AgP3Se6 in C2
functional: r2SCAN+rVV10 and r2SCAN
remark: signs depend on the cell's orientation
piezoelectric stress coefficient (e34): 0.10 C/m²
piezoelectric stress coefficient (e36): -0.10 C/m²

triclinic Sn₂B₂O₅ in P1, No. 1
functional: DFT (r2SCAN)
remark: signs depend on the cell's orientation
piezoelectric stress coefficient (e21): 0.12 C/m²
piezoelectric stress coefficient (e22): -0.08 C/m²
piezoelectric stress coefficient (e23): 0.02 C/m²
piezoelectric stress coefficient (e24): 0.04 C/m²
piezoelectric stress coefficient (e25): -0.02 C/m²
piezoelectric stress coefficient (e26): -0.14 C/m²

rhombohedral CuAlP₂Se₆ in R3, No. 146
functional: r2SCAN+rVV10 and r2SCAN
remark: signs depend on the cell's orientation
piezoelectric stress coefficient (e11): 0.10 C/m²
piezoelectric stress coefficient (e14): -0.04 C/m²
piezoelectric stress coefficient (e15): 0.03 C/m²
piezoelectric stress coefficient (e22): 0.00 C/m²
piezoelectric stress coefficient (e31): -0.07 C/m²
piezoelectric stress coefficient (e33): 0.06 C/m²

triclinic NiCoV₄O₁₂ in P1, No. 1
functional: r2SCAN+U and HSE06
remark: signs depend on the cell's orientation
piezoelectric stress coefficient (e31): 0.01 C/m²
piezoelectric stress coefficient (e32): 0.00 C/m²
piezoelectric stress coefficient (e33): -0.01 C/m²
piezoelectric stress coefficient (e34): 0.00 C/m²
piezoelectric stress coefficient (e35): 0.01 C/m²
piezoelectric stress coefficient (e36): 0.00 C/m²